Formula & Symmetry & Theory & DOS within ~0.2 eV of E_F [states/eV per atom] & Spin polarisation in the vicinity of the Fermi level [%] & Maximum site-projected spin moment [Bohr magnetons] \\
\hline
AgNi2Co3 & P4/mmm & OFR2 & 0.944 & -70.62 & 1.828 \\